{"compound": "Hf3TaC4", "space_group": "Pm-3m", "method": "PBE", "enthalpy of mixing ΔH_mix from the Fm-3m end members TaC and HfC [meV per atom]": -19.48}